At the PBEsol level, orthorhombic KIn3I4 (space group Cmmm) shows a cell volume V of 648.3 Å³ and a number of atoms in the cell of 16. According to PBE, body-centered cubic nickel has a unit cell volume (2 atoms) of 21.98 Å³ and a volume per atom of 10.99 Å³. According to SevenNet-0 (machine-learned potential), rhombohedral Co4GeSi3 (space group R3) has a unit cell volume (hexagonal axes) of 270.0 Å³, a number of atoms in the cell of 24 and a volume per atom of 11.25 Å³. According to PET-OMAD-S (machine-learned potential), orthorhombic TaNb5As2P4 (space group Imm2) has a volume of the unit cell of 386.4 Å³ and a number of atoms in the cell of 24. At the r2SCAN level, orthorhombic Hf3Sn (space group Cmcm) shows a volume of the conventional unit cell of 343.5 Å³ and a number of atoms in the cell of 16. According to r2SCAN, hexagonal CaAuBi (space group P63/mmc) has a conventional cell volume (6 atoms) of 164.1 Å³. According to r2SCAN, MnFe3N4 (space group P3m1) has a unit cell volume of 87.76 Å³, a number of formula units Z of 1 and a volume per atom of 10.97 Å³. At the PBEsol level, SrMgAg2Zn2 (space group P-3m1) shows a conventional cell volume of 126.5 Å³ and a number of formula units Z of 1. According to PBEsol, orthorhombic Ru2NbVO8 (space group Immm) has a conventional cell volume of 251.3 Å³, a number of formula units Z of 2 and a volume per atom of 10.47 Å³. At the r2SCAN level, cubic Mg4SiGeO8 (space group F-43m) shows a cell volume of 541.4 Å³ and a number of formula units Z of 4. At the r2SCAN level, tetragonal Ba2LiAg3Ge4 (space group P-4m2) shows a unit cell volume (Z = 1) of 230.2 Å³ and a volume per atom of 23.02 Å³. At the LDA level, monoclinic Sn2GeSi5 (space group Pm) shows a volume of the unit cell of 185.6 Å³ and a number of atoms in the cell of 8. At the PBE+D3(BJ) level, TeF4 (space group P212121) shows a volume of the conventional unit cell (20 atoms) of 321.0 Å³ and a volume per atom of 16.05 Å³. According to PBEsol, monoclinic ZnC4H4Se2S2 (space group C2) has a conventional cell volume (Z = 2) of 449.9 Å³. At the r2SCAN+U level, triclinic GaTi3O6 (space group P1) shows a conventional cell volume of 244.6 Å³ and a number of formula units Z of 2. According to r2SCAN, Hf2CuCd (space group P4/nmm) has a volume of the conventional unit cell (Z = 2) of 151.8 Å³. At the HSE06 level, Ag2Hg2Te3O12 (space group P21/c) shows a unit cell volume of 540.4 Å³ and a number of formula units Z of 2. At the MACE-MPA-0 (machine-learned potential) level, monoclinic Sr4CrFeO6 (space group C2/m) shows a unit cell volume (Z = 2) of 375.3 Å³. At the PBE+D3(BJ) level, Al4Se3S (space group P3m1) (remark: doubtful) shows a conventional cell volume of 190.1 Å³ and a number of formula units Z of 1. At the PET-OMat-S (machine-learned potential) level, tetragonal Ti2PtAl (space group I4/mmm) shows a cell volume (8 atoms) of 125.8 Å³ and a volume per atom of 15.73 Å³. According to PET-MAD-S 1.6 (machine-learned potential), hexagonal Pd5Zn (space group P-62m) has a unit cell volume of 87.93 Å³, a number of formula units Z of 1 and a volume per atom of 14.66 Å³. At the MACE-MPA-0+D3(BJ) (machine-learned potential) level, hexagonal BaZnOSe (space group P63mc) shows a volume of the unit cell of 184.2 Å³ and a number of atoms in the cell of 8. At the LDA level, orthorhombic Tl2O2ClBr (space group Pmm2) shows a unit cell volume of 127.1 Å³ and a number of atoms in the cell of 6. According to rVV10, triclinic C24H10F24N10Ir2 (space group P-1) has a conventional cell volume of 843.9 Å³, a number of formula units Z of 1 and a volume per atom of 12.06 Å³. According to PBEsol, cubic MnPd2Ga (space group Fm-3m) has a conventional cell volume of 226.5 Å³, a number of atoms in the cell of 16 and a volume per atom of 14.16 Å³. According to PBEsol, cubic RhCuAl (space group F-43m) has a unit cell volume of 177.5 Å³ and a number of atoms in the cell of 12. According to TPSS, tetragonal Cu2PtAl3 (space group P4/mmm) has a cell volume V of 82.01 Å³ and a number of atoms in the cell of 6. According to r2SCAN, rhombohedral Ti2Pt2GeC (space group R3m) has a unit cell volume (hexagonal axes) of 287.3 Å³, a number of formula units Z of 3 and a volume per atom of 15.96 Å³. According to PBE, Ga4PAs2Sb (space group Pm) has a cell volume V of 195.6 Å³ and a number of atoms in the cell of 8. At the r2SCAN level, tetragonal LaMgSbO (space group P4/nmm) shows a cell volume V (8 atoms) of 183.2 Å³. According to HSE06, Zn5AgSi (space group P4/mmm) has a unit cell volume of 113.7 Å³ and a number of atoms in the cell of 7. According to r2SCAN, ScOF (space group P41212) has a unit-cell volume (Z = 4) of 151.2 Å³.